Formula & Symmetry & Case & Functional & Surface electron affinity [eV] \\
\hline
BaCu2Te2 & Pnma & (100) surface, ending in Ba over Te, from the bulk band edges & r2SCAN+rVV10 & 2.79 \\
monoclinic BiCrO₄F & C2/m & (110) facet, terminated by a half layer of O over a half layer of O and Cr, from the bulk band edges & r²SCAN & 6.08 \\
tetragonal In₂AlAs₃ (indium aluminum arsenide) & I4̄m2 & (100) facet, terminated by In₂AlAs₃ over In₂AlAs₃, from the bulk band edges & HSE06 & 4.22 \\
cubic PtSnTe (platinum tin telluride) & P2₁3 & (100) facet, terminated by SnTe over 2 Pt, from the bulk band edges & r²SCAN & 4.63 \\